## K2CeAs2O6 (space group P-3m1)
r2SCAN + SOC results
valence spin splitting: 0.00 meV
valence spin splitting coefficient α: 0.00 eV Å
conduction spin splitting: 0.00 meV
conduction spin splitting coefficient α: 0.00 eV Å

## Ag$_{2}$Cl$_{6}$InTl (space group R3, No. 146)
r2SCAN+rVV10 results
electron effective mass: 1.20 electron masses

## AlF$_{8}$HgLi$_{2}$ (space group Cmmm, No. 65)
DFT (r2SCAN) results
mean Bader basin volume (Li): 3.0 Å³
mean Bader basin volume (Hg): 15.9 Å³
mean Bader basin volume (Al): 3.0 Å³
mean Bader basin volume (F): 13.5 Å³

## Si, Sb–Si defect pair (Sb$_{\mathrm{Si}}$–Si$_{\mathrm{i}}$)
DFT (r2SCAN) results
transition level above valence band (+3/+2): -0.02 eV

## CuAl3As2Se2 (space group P-4m2)
strained cells' stresses (r2SCAN) results
longitudinal modulus, as AMSET was given it: 123 GPa

## glassy Sn–In–Al–O (19.8 at.% Sn, 10.5 at.% In, 5.8 at.% Al and 64 at.% O)
r2SCAN+rVV10 results
remark: a learned potential made the glass
density: 6.190 g/cm³
Young's modulus: 118 GPa
mean coordination of the cations: 5.66
mean bond length: 2.060 Å
formation energy: -1.96 eV/atom

## CuRu$_{2}$Zr$_{3}$ (space group P4/mmm, No. 123)
MACE-MPA-0 (machine-learned potential) results
remark: without LO-TO splitting
highest zone-center phonon: 201 cm⁻¹

## CuGa$_{2}$Mo$_{2}$Ni$_{2}$Ru (space group C222, No. 21)
DFT (PBEsol) results
elastic Debye temperature: 324.5 K

## SnVO4 (space group Cmmm)
hybrid DFT (HSE06) results
volume: 10.8 Å³ per atom

## P4$_{2}$/mnm chromium dioxide (100) with a Cmcm hafnium disilicide (001) overlayer
r2SCAN+rVV10 results
work of separation: 2.89 J/m²
shortest distance across: 1.64 Å
contact potential: -2.15 eV

## Br$_{2}$Cl$_{4}$NbRb$_{2}$ (space group I4/mmm, No. 139)
r2SCAN+rVV10 results
nearest neighbours (Nb–Cl): 2.41 Å
nearest neighbours (Nb–Br): 2.60 Å
nearest neighbours (Rb–Br): 3.55 Å

## Ba2Au6SiGe (space group P4mm), at 4 GPa
DFT (PBEsol) results
remark: doubtful: the k-mesh, or the interpolation on it, may be too coarse
density of states within about 0.2 eV of the Fermi level: 0.416 states/eV per atom